According to r2SCAN+rVV10, orthorhombic BiLaTe [Pnma] (remark: with spin-orbit coupling) has an E_compound − E_competing phases of 55 meV atom⁻¹.
At the MACE-MPA-0 (machine-learned potential) level, hexagonal TaC [P-62m] ((10-10) plane strained biaxially by -2%) shows a strain energy per atom of 10.12 meV atom⁻¹ and a mean in-plane stress (negative in compression) of -6.684 GPa.
At the r²SCAN level, orthorhombic FeSmC2 [Amm2] shows an incompressibility of 148 GPa.
At the r²SCAN level, Ge-I shows a frequency of the highest phonon mode of 297 cm^-1, an average phonon wavenumber of 191 cm^-1, a Debye temperature from the mean phonon frequency of 366 K, a widest phononic band gap of 0 cm^-1, a phonon zero-point energy E_ZP of 35.5 meV atom⁻¹ and a c_V(298 K) of 0.317 J g⁻¹ K⁻¹. In the lab, it shows a Debye temperature of 378 K (diamond, 0 K).
At the GGA-PBEsol level, Sr2ScNbO6 [Fm-3m] shows a Hill shear modulus of 97.16 GPa, a VRH-averaged elastic modulus E of 243.4 GPa, an elastic constant C11 of 329.0 GPa, an elastic constant C12 of 81.36 GPa and an elastic constant C44 of 82.55 GPa.
According to r²SCAN, trigonal BaK4Rb [P-3m1] has a ρ_calc of 1.35 g cm⁻³, an E_compound − E_competing phases of 30 meV atom⁻¹, a cohesion energy of 1.00 eV atom⁻¹ and an electronic density of states at the Fermi level N(E_F) of 0.72 per eV per atom.
According to r2SCAN+DMFT at 600 K with a fixed double counting, monoclinic Mo3NiTe3 [C2/m] (double counting: fixed, bands: r2scan, kelvin: 600) has a proportion of states on the magnetic ions at the poorer edge of the DMFT band gap, defined as 0 if the gap is absent or set by a broad band of 0.00 %.
According to r2SCAN with spin–orbit coupling, trigonal SrCaO2H2Br2 [P3m1] has a valence-band spin splitting Δ_v of 0.00 meV and a magnitude of the conduction-band spin splitting of 0.00 meV.
At the HSE level, trigonal Nb6BiS8 [P-3] shows a theoretical electronic band gap of 0.00 eV.
At the r2SCAN+U level, Ag2MnF5 [C2/c] shows an atomic volume of 13.9 Å³/atom.
According to r2SCAN+rVV10, hexagonal SnTeSe3 [P63mc] has a theoretical electronic band gap of 0.00 eV.
At the r²SCAN level, monoclinic ZnBa3Si2 [P21/c] shows a first-neighbor distance r(Zn–Si) of 2.29 Å, a first-neighbor distance r(Ba–Si) of 3.27 Å and a first-neighbor distance r(Ba–Zn) of 3.42 Å.